Crystal & Symmetry & Case & Method & Remark & Result \\
\hline
trigonal KNaNpCl$_{6}$ & P-31c & - & r2SCAN+rVV10 & - & E$_{f}$ -2.24 eV per atom \\
ZrTa2Fe3 & P4/mmm & spins ferromagnetic & r²SCAN & - & magnetization M 0.37 μB/atom \\
rhombohedral Al$_{16}$Sb$_{15}$AsO$_{48}$ & R3 & - & optB86b-vdW & - & ρ$_{calc}$ 4.59 g/cc; energy above the convex hull of competing phases 13 meV per atom \\
(3 1 -1) monoclinic Nb$_{2}$Tc$_{2}$C$_{3}$ surface & C2/m & - & GGA-PBEsol & - & surface energy σ 1.72 J m-2 \\
rhombohedral LiRhO$_{2}$(0001) with a cubic CoSi(111) overlayer & - & - & r2SCAN+rVV10 with HSE06 band edges & this method failed a lab check: a barrier's change between two metals on one substrate & Φ$_{Bn}$ 1.26 eV; Φ$_{Bp}$ 2.13 eV \\
Ni3In & P63/mmc & Fe substituting for Ni, 1 in 18 & HSE & doubtful: it includes the strain energy of another functional's geometry & substitution energy E$_{sub}$ -0.01 eV \\
orthorhombic AgInHfS$_{4}$ & Imma & conduction electrons & r2SCAN+SOC & The undoped crystal's own electrons and holes change the coefficient by 10 μV/K or more up to 10¹⁸ per cm³ at 900 K, and the second set's often at heavier doping and lower temperature too. Those values hang on the gap, and on giving electrons and holes the same relaxation time. r2SCAN usually makes a gap too narrow. HSE06 gives these bands a gap of 1.55 eV & highest power factor normalised by the relaxation time at room temperature 5.3 ×10¹⁰ W/(m K² s); highest power factor normalised by the relaxation time at 600 K 15 ×10¹⁰ W/(m K² s); highest power factor normalised by the relaxation time at 900 K 27 ×10¹⁰ W/(m K² s) \\
beta-lanthanum scandium borate & R32 & - & HSE & - & calculated bandgap energy 6.38 eV \\
Ag2SnTeSe2 & Cmc21 & electrons & r2SCAN+SOC & The undoped crystal's own electrons and holes change the coefficient by 10 μV/K or more up to 10¹⁸ per cm³ at 600 K and up to 10¹⁹ at 900 K, and the second set's often at heavier doping and lower temperature too. Those values hang on the gap, and on giving electrons and holes the same relaxation time. r2SCAN usually makes a gap too narrow. HSE06 gives these bands a gap of 0.63 eV & thermopower at 900 K for a doping level of 1e+18 cm⁻³ -115 μV K⁻¹; thermopower at 900 K for a doping level of 1e+19 cm⁻³ -131 μV K⁻¹; thermopower at 900 K for a doping level of 1e+20 cm⁻³ -92 μV K⁻¹ \\
trigonal Pb$_{2}$SnSTe$_{2}$ & P3m1 & -1.6% biaxial strain in the (0001) plane & PET-OMat-S (machine-learned potential) & - & minimum optical phonon frequency ω$_{min}$ at the Γ point (imaginary modes negative) 41.88 1/cm \\
Fm-3m CeO2(111) on P-3m1 Nd2O2Se(0001) & - & - & r2SCAN+rVV10 with HSE06 band edges & 4f levels left out & VBO (CeO$_{2}$ − Nd$_{2}$O$_{2}$Se) -1.49 eV; CBO (CeO$_{2}$ − Nd$_{2}$O$_{2}$Se) -0.99 eV \\
monoclinic Ca$_{2}$Ir$_{2}$Ga & C2/c & - & r²SCAN & - & reflectivity at 450 nm 44 %; reflectivity at 550 nm 44 %; reflectivity at 633 nm 45 %; reflectivity at 650 nm 45 % \\
orthorhombic Ti$_{2}$BiSb$_{3}$ & Fmm2 & - & r²SCAN & - & mean atomic volume 22.3 Å^3/atom \\
monoclinic BaPO$_{3}$ & C2/m & - & HLE17 & - & calculated bandgap energy 1.64 eV \\
low quartz (silicon dioxide) & - & substitutional Ga impurity at the Si site & r2SCAN with HSE06 band edges & further charges may be stable & ZPL energy for electron capture by the 0 charge state 5.19 eV; lattice reorganization energy λ (e⁻ capture, initial q = 0) 1.44 eV; average vibrational quantum for electron capture by a centre of charge 0 82 meV; lower limit of the Huang-Rhys parameter for electron capture at q = 0 17.6; classical barrier for nonradiative electron capture in the 0 charge state 2.45 eV; luminescence band maximum for radiative capture of an electron by the defect with charge 0 3.75 eV \\
rhombohedral SnSi$_{3}$ & R-3m & -1.5% biaxial strain in the (0001) plane & HSE12s & - & mean atomic volume 22.8 Å^3/atom \\
trigonal trimagnesium dibismuthide & - & substitutional Tb impurity at the Mg site, site 1a at 0 0 0, in the growth that favours it most & r2SCAN+rVV10 with HSE06 band edges & further charges may be stable & ΔE$_{f}$(q = +1) with the Fermi energy at the VBM -0.07 eV \\
tetragonal ZrCoNi$_{2}$ & P4/mmm & - & r²SCAN & - & DOS at E$_{F}$ 0.58 per eV per atom \\
SrPbBr2Cl2 & P-4m2 & - & r2SCAN+rVV10 & - & E$_{f}$ -2.04 eV per atom \\
monoclinic C$_{14}$H$_{19}$NO$_{5}$S & P2$_{1}$ & - & r2SCAN+rVV10 & - & absolute value of eQV_zz/h at the sulfur nucleus 10.1 MHz; highest zero-field quadrupole resonance frequency of the S nuclei 5.33 MHz \\
rhombohedral Sc$_{4}$Ir$_{2}$PtZn & R-3m & - & r²SCAN & - & DOS at E$_{F}$ 0.39 per eV per atom \\
(1 1 1) cubic ZrCo$_{4}$Al surface & F-43m & - & r²SCAN & - & surface energy σ 2.23 J m-2 \\
orthorhombic Co$_{4}$Pd$_{3}$Cu & Immm & - & r²SCAN & - & ρ$_{calc}$ 10.11 g/cc; mean distance to the closest neighbouring atom 2.509 angstrom; unit-cell parameter a 3.609 angstrom; b-axis length 3.809 angstrom; unit-cell parameter c 14.79 angstrom; average Cu-site bond length (12 nearest neighbors) 2.682 angstrom \\
KLi2AsSe4 & I-42m & - & r2SCAN+rVV10 & - & energy above the ground-state hull 0.0 meV per atom; crystal binding energy relative to isolated atoms 3.16 eV per atom; ρ$_{calc}$ 3.65 g/cc \\